formula	space group	theory	magnetic moment per formula unit [μB]
PbBiAsS	R3m	rev-vdW-DF2	0.00